DFT results

1. tetragonal Mg9Ni4Cu5Sb9 (I-4m2): r2SCAN+rVV10 total magnetic moment 0.00 μB per formula unit
2. orthorhombic Cr3Mn3B4 (Amm2): r2SCAN magnetic moment 7.01 μB per formula unit